First-principles data

| Formula | Symmetry | Method | Remark | Result | expt. |
|---|---|---|---|---|---|
| CsNaLi$_2$Te$_2$ | P4mm | DFT (PBEsol) | - | crystal density 3.721 g cm⁻³; mean nearest-neighbour (NN) spacing 2.996 angstrom; cell parameter a 4.655 angstrom; lattice constant c 8.752 angstrom; mean bond length between the Na site and its 14 nearest neighbours 3.764 angstrom | - |
| amorphous Se$_{38}$Te$_{35}$Sb$_{27}$ | - | r²SCAN+rVV10 | - | mass per unit volume 5.457 g cm⁻³; average bond length 2.732 angstrom; energy of formation -0.060 eV per atom | - |
| amorphous SiO$_2$-Al$_2$O$_3$-TiO$_2$ (molar ratio 76.4:12.4:11.2) | - | r²SCAN+rVV10 | a learned potential made the glass | mass per unit volume 2.450 g cm⁻³; Young's modulus 71.905 GPa; avg. CN of cations 4.086; average bond length 1.673 angstrom; energy of formation -3.029 eV per atom | - |
| BeCu$_2$GeTe$_3$Se | P1 | DFT (r2SCAN) | - | crystal density 5.748 g cm⁻³; mean nearest-neighbour (NN) spacing 2.396 angstrom; cell parameter a 5.813 angstrom; lattice constant b 5.835 angstrom; lattice constant c 7.012 angstrom; average bond length from Te to its 4 closest atoms 2.550 angstrom | - |
| silicon disulfide (SiS$_2$) | P2$_1$/c | rev-vdW-DF2 | - | crystal density 2.24 g cm⁻³; decomposition energy (negative if stable) -412 meV/atom | SiS2 (orthorhombic, Ibam): density = 2.02 g/cm³ |
| Y$_5$AlS$_4$ | I4/m | DFT (r2SCAN) | - | crystal density 4.44 g cm⁻³; decomposition energy (negative if stable) 34 meV/atom; atomisation energy per atom 5.48 eV per atom | - |
| ZrCo$_3$Si$_2$ | C2/m | DFT (r2SCAN) | - | crystal density 7.00 g cm⁻³; decomposition energy (negative if stable) 27 meV/atom; atomisation energy per atom 5.46 eV per atom; DOS at E$_F$ 0.38 per eV per atom | - |
| GeBiTe$_3$ | R$\bar{3}$ | HSE06+D3 | - | crystal density 6.498 g cm⁻³; mean nearest-neighbour (NN) spacing 2.664 angstrom; cell parameter a 7.343 angstrom; lattice constant c 21.82 angstrom; mean bond length between the Ge site and its 4 nearest neighbours 2.542 angstrom | - |
| SnMoN | Pnma | r²SCAN+rVV10 | - | crystal density 8.30 g cm⁻³; decomposition energy (negative if stable) 478 meV/atom; atomisation energy per atom 4.68 eV per atom; DOS at E$_F$ 0.26 per eV per atom | - |
| Nd$_4$Al$_2$O$_9$ | P2$_1$/c | DFT (r2SCAN) | - | crystal density 5.68 g cm⁻³; decomposition energy (negative if stable) 23 meV/atom | - |
| amorphous Al$_2$O$_3$-Ta$_2$O$_5$ (molar ratio 50:50) | - | r²SCAN+rVV10 | a learned potential made the glass | mass per unit volume 5.918 g cm⁻³; Young's modulus 109.210 GPa; avg. CN of cations 5.093; average bond length 1.894 angstrom; energy of formation -3.092 eV per atom | - |
| Sc10As3Te3 | P-62m | DFT (r2SCAN) | - | crystal density 5.22 g cm⁻³; decomposition energy (negative if stable) 109 meV/atom; atomisation energy per atom 4.53 eV per atom; DOS at E$_F$ 0.49 per eV per atom | - |
| amorphous Se$_{56}$As$_{21}$In$_{17}$S$_6$ | - | r²SCAN+rVV10 | a learned potential made the glass | volumetric mass density 4.83 g cm⁻³ | - |
| Ta$_3$Bi$_5$ | P4/mmm | r²SCAN+rVV10 | - | crystal density 11.77 g cm⁻³; decomposition energy (negative if stable) 46 meV/atom; atomisation energy per atom 4.67 eV per atom; DOS at E$_F$ 0.78 per eV per atom | - |
| LiRh$_2$Si$_2$ | P4/mbm | DFT (r2SCAN) | - | crystal density 6.68 g cm⁻³; decomposition energy (negative if stable) 2 meV/atom; atomisation energy per atom 5.14 eV per atom; DOS at E$_F$ 0.21 per eV per atom | - |
| Ca$_2$Ag(PO$_4$)$_2$ | P$\bar{1}$ | DFT (r2SCAN) | - | crystal density 3.60 g cm⁻³; decomposition energy (negative if stable) 26 meV/atom; atomisation energy per atom 5.36 eV per atom | - |